DFT results

HSE06 predicts that KTlGe2H6 [Pm] has a volume of the conventional unit cell of 178.5 Å³, a number of formula units Z of 1 and a volume per atom of 17.85 Å³.
r²SCAN+D3(BJ) predicts that AsPTe3 [Cm] has a unit-cell volume (20 atoms) of 565.4 Å³.
r²SCAN+U predicts that Cr2VO6 [P21/c] has a unit cell volume (Z = 4) of 350.6 Å³.
PET-OMat-S (machine-learned potential) gives CeGa2Al2 [I4/mmm] a unit cell volume (10 atoms) of 198.5 Å³.
r²SCAN+rVV10 gives hafnium molybdate [R-3m] a volume of the conventional unit cell (hexagonal axes) of 645.5 Å³ and a number of formula units Z of 3.
B3LYP predicts that Cd11Zn12BO23N [R3] has a unit cell volume (hexagonal axes, 144 atoms) of 1984 Å³.
r2SCAN predicts that B20 osmium monosilicide has a conventional cell volume of 107.7 Å³ and a number of formula units Z of 4.
PBE predicts that LaPd2Al3 [P6/mmm] has a unit cell volume of 113.7 Å³ and a number of formula units Z of 1.